{"compound": "InSiSe3", "space_group": "P-31m", "system": "wavelength: 470, thickness: 400, diameter: 20, bias: 0.8, gap: HSE06, bands: semilocal, shift: -0.28", "method": "AMSET (on r²SCAN's bands)", "remark": "with an input set by hand", "photodiode electron mobility μ_n [cm² V⁻¹ s⁻¹]": 266.1, "hole drift mobility in the photodiode [cm² V⁻¹ s⁻¹]": 15.4}
{"compound": "tetragonal barium molybdate", "method": "AMSET (on r²SCAN's bands)", "photodiode electron mobility μ_n [cm² V⁻¹ s⁻¹]": 1.5, "hole drift mobility in the photodiode [cm² V⁻¹ s⁻¹]": 0.9}